DFT results

Calculations on BaAlH3 [Cmcm, orthorhombic] with r²SCAN yield a unit cell volume of 341.8 Å³ and a number of atoms in the cell of 20.

With LDA, we obtain for Sr2Ba3CaN2Sb2 [Fmmm] a unit cell volume (40 atoms) of 1118 Å³.

With GGA-PBEsol, we obtain for HgZnSSe [P3m1, trigonal] a unit-cell volume of 95.56 Å³ and a number of formula units Z of 1.

Calculations on ordered Ba0.2Sr0.8TiO3 [P4/mmm, tetragonal] with r²SCAN yield a volume of the unit cell (25 atoms) of 302.2 Å³.

With r2SCAN+rVV10, we obtain for Ce4C2Cl5 [Immm, orthorhombic] a unit cell volume of 516.8 Å³ and a number of formula units Z of 2.

Calculations on SrAl9ZrO15(BO3) [P63] with r²SCAN yield a conventional cell volume (Z = 2) of 562.8 Å³.

With GGA-PBEsol, we obtain for ordered CrTe1.5Se0.5 [P21, monoclinic] a volume of the conventional unit cell of 259.4 Å³ and a number of atoms in the cell of 12.

With BEEF-vdW, we obtain for SrAg2GaAl [Imm2] a unit cell volume (Z = 2) of 232.6 Å³ and a volume per atom of 23.26 Å³.

With r²SCAN, we obtain for W4MoC5 [Amm2, orthorhombic] a unit cell volume of 208.0 Å³ and a number of formula units Z of 2.

With SevenNet-l3i5 (machine-learned potential), we obtain for Au a conventional cell volume (4 atoms) of 72.52 Å³.

Calculations on Ga2AlAs3 [P3m1, trigonal] with GFN1-xTB (tight binding) yield a unit cell volume (6 atoms) of 139.3 Å³.

Calculations on Rh2Pt7 [Fmmm, orthorhombic] with GGA-PBEsol yield a unit cell volume of 529.0 Å³ and a number of formula units Z of 4.

Calculations on Cu2GeS2Te [Imm2, orthorhombic] with SevenNet-l3i5 (machine-learned potential) yield a volume of the unit cell (12 atoms) of 257.2 Å³ and a volume per atom of 21.43 Å³.

With GGA-PBEsol, we obtain for MgCuZn [Imma, orthorhombic] a volume of the unit cell of 176.6 Å³ and a number of atoms in the cell of 12.

With r²SCAN, we obtain for Hf2GeSi [P21/m] a cell volume V of 140.2 Å³, a number of formula units Z of 2 and a volume per atom of 17.53 Å³.

Calculations on LaMoN3 [Ama2, orthorhombic] with PET-OMAD-S (machine-learned potential) yield a cell volume V of 334.7 Å³, a number of atoms in the cell of 20 and a volume per atom of 16.74 Å³.

With CHGNet 0.3.0 (machine-learned potential), we obtain for Fe2P2O7 [P21/c, monoclinic] a unit cell volume (22 atoms) of 252.4 Å³.

With PBE+U, we obtain for NaCoF3 [Pnma, orthorhombic] a conventional cell volume of 244.0 Å³ and a number of atoms in the cell of 20.

Calculations on NaCaSb [P4/nmm, tetragonal] with r²SCAN yield a volume of the conventional unit cell of 175.7 Å³ and a number of formula units Z of 2.

Calculations on WRh3 [P63/mmc, hexagonal] with LDA yield a unit cell volume (8 atoms) of 109.1 Å³.

Calculations on Sn2Pb3Si3 [Pm, monoclinic] with GGA-PBE yield a cell volume V (Z = 1) of 254.7 Å³.

Calculations on Mg2FeBr6 [Fm-3m, cubic] with SevenNet-0 (machine-learned potential) yield a volume of the unit cell of 894.4 Å³ and a number of formula units Z of 4.

Calculations on WC-type NbN with SCAN yield a unit-cell volume (Z = 1) of 22.07 Å³.

Calculations on Al2Se3 [Cc, monoclinic] with r²SCAN yield a cell volume V of 507.2 Å³ and a number of formula units Z of 4.